Calculated properties

## triclinic C$_{32}$H$_{16}$GeI$_2$N$_8$ (space group P-1)
r2SCAN+rVV10 results
electric field gradient V$_{zz}$ at Ge: 4.05 ×10²¹ V/m²
EFG asymmetry (Ge): 0.33
Ge quadrupolar coupling magnitude: 19.2 MHz
highest-frequency Ge NQR line: 3.17 MHz
electric field gradient V$_{zz}$ at I: 49.1 ×10²¹ V/m²
EFG asymmetry (I): 0.03

## rhombohedral SrTiF$_6$ (strontium titanium fluoride) (space group R-3m)
r2SCAN results
in-plane electron effective mass m*$_{ab}$: 11 m_0
effective mass of electrons along the crystallographic c axis: 13 m_0